First-principles data

r2SCAN predicts that In4Sb2S9 [P-3c1] (at 300 K) has a lattice thermal conductivity along the a axis of 1.1 W/m·K, a lattice thermal conductivity along the b axis of 1.1 W/m·K and a lattice thermal conductivity along the c axis of 1.4 W/m·K.